r²SCAN gives HgC2O2N2 in Cmce a unit cell volume of 443.5 Å³ and a number of formula units Z of 4.

r²SCAN gives Mg2LiSi in Fm-3m a volume of the unit cell (Z = 4) of 284.0 Å³.

PET-OMAD-S (machine-learned potential) predicts that Sn3Sb2As in I4/mmm has a unit-cell volume (12 atoms) of 318.9 Å³.

r²SCAN+rVV10 gives Ge2MoS7 in C2/m a volume of the unit cell (Z = 4) of 887.2 Å³.

GGA-PBEsol predicts that ZnLa in Pm-3m has a unit cell volume (2 atoms) of 50.19 Å³.

r²SCAN+rVV10 gives zinc-blende Si0.5Ge0.5 a unit cell volume of 170.3 Å³, a number of atoms in the cell of 8 and a volume per atom of 21.29 Å³.

optB86b-vdW gives 2H-WSeS in P63mc a unit-cell volume of 115.4 Å³ and a number of formula units Z of 2.

LAK predicts that indium(III) telluride (In2Te3) in Imm2 has a volume of the conventional unit cell of 397.6 Å³ and a number of atoms in the cell of 10.